NiGe₃S₄ (Pmmm, orthorhombic) was studied in SevenNet-0 (machine-learned potential), where its unit cell volume equals 145.9 Å³ and its number of atoms in the cell equals 8. Within PBEsol, YSc₂AlN₄ (Pmmm, orthorhombic) is found to have a unit cell volume of 90.52 Å³ and a number of atoms in the cell of 8. Within PBEsol, KHTe (P2₁/m, monoclinic) is found to have a unit cell volume (Z = 2) of 176.5 Å³. Within r2SCAN, AgSn₂Se₃ (C2/c, monoclinic) is found to have a unit cell volume (24 atoms) of 587.2 Å³ and a volume per atom of 24.46 Å³. MgLaCo₂P₂ (P3̄m1, trigonal) was studied in HSE06, where its unit cell volume equals 92.38 Å³ and its number of atoms in the cell equals 6. Within r2SCAN+rVV10, RbKCuBr₄ (P2₁, monoclinic) is found to have a unit cell volume (Z = 2) of 453.2 Å³. Within HSEsol, Cs16Ag7In8RhCl48 (Fm-3m) is found to have a unit cell volume (Z = 4) of 8986 Å³. Within PBEsol, Au₂Cu (P6₃/mmc, hexagonal) is found to have a unit cell volume of 91.94 Å³ and a number of atoms in the cell of 6. La₃Cd₂ (I4/mmm, tetragonal) was studied in r2SCAN+SOC, where its unit cell volume equals 313.5 Å³, its number of atoms in the cell equals 10 and its volume per atom equals 31.35 Å³. Ag₃Co₂F₇ (P1, triclinic) was studied in r2SCAN+U, where its unit cell volume (Z = 1) equals 160.7 Å³. Within PBE, HgO (P63mc) is found to have a unit cell volume of 73.38 Å³ and a number of atoms in the cell of 4. CdZn₃SeTe₂S (Pm, monoclinic) was studied in LDA, where its unit cell volume equals 196.5 Å³, its number of atoms in the cell equals 8 and its volume per atom equals 24.56 Å³. BaYAuSi₃ (Fmmm, orthorhombic) was studied in r2SCAN, where its unit cell volume equals 1100 Å³ and its number of formula units Z equals 8. CsRbBr2 (R-3m) was studied in r2SCAN+rVV10, where its unit cell volume (hexagonal axes, 12 atoms) equals 521.6 Å³. Ta₃VS₁₀ (Pm, monoclinic) was studied in PBEsol, where its unit cell volume equals 369.5 Å³ and its number of formula units Z equals 1. Within r2SCAN+rVV10, FeCd₃In₈Sn₄As₁₆ (I4̄m2, tetragonal) is found to have a unit cell volume of 1768 Å³ and a number of formula units Z of 2. CrFeCo4Al2 (R-3m) was studied in MACE-MPA-0 (machine-learned potential), where its unit cell volume (hexagonal axes) equals 279.4 Å³, its number of atoms in the cell equals 24 and its volume per atom equals 11.64 Å³. CaLaRu₂Sn₂ (P4mm, tetragonal) was studied in rev-vdW-DF2, where its unit cell volume equals 149.2 Å³ and its number of atoms in the cell equals 6. WSSe (P3̄m1, trigonal) was studied in rev-vdW-DF2, where its unit cell volume (Z = 2) equals 115.6 Å³. perovskite YTiO₃ was studied in vdW-DF-cx, where its unit cell volume (Z = 4) equals 227.0 Å³. BaSr₂S₄ (Immm, orthorhombic) was studied in r2SCAN, where its unit cell volume equals 405.2 Å³, its number of atoms in the cell equals 14 and its volume per atom equals 28.94 Å³. cubic SrTiO3 (Pm-3m) was studied in r2SCAN+rVV10, where its unit cell volume (5 atoms) equals 59.20 Å³. Within r2SCAN, zinc azide (C2, monoclinic) is found to have a unit cell volume (28 atoms) of 394.5 Å³ and a volume per atom of 14.09 Å³. Within PET-OMat-S (machine-learned potential), B2 NiMn (Pm3̄m, cubic) is found to have a unit cell volume of 24.70 Å³ and a number of formula units Z of 1.